Ag₂SbGaSe₄ (Aem2)
functional: r2SCAN+D4
computed band gap: 0.76 eV

KScGe₂Br₈ (P-1)
functional: r2SCAN+rVV10
electron effective mass: 1.50 m_e

InGaZnO4 (P2/m), Mg on Zn's site, an ordered alloy
functional: HSE06 hybrid DFT
net spin moment (charge 0): 0 μB

Sr-Ir-In compound Sr₃IrIn (Pmmn)
functional: r2SCAN meta-GGA
mean Bader basin volume (Sr): 25.8 Å³
mean Bader basin volume (Ir): 49.7 Å³
mean Bader basin volume (In): 51.5 Å³